DFT results

monoclinic AlSn4 (P2/c, #13) by r²SCAN => absorption cross section per unit volume of a small sphere in water from 400 to 700 nm 6.6 μm²/μm³, absorption cross section per unit volume of a small sphere in water from 700 to 1350 nm 1.6 μm²/μm³
As10Te3 (R-3m) by r²SCAN+rVV10 => CIE L* 84, a* 2, b* value -5, CIELAB chroma C* 6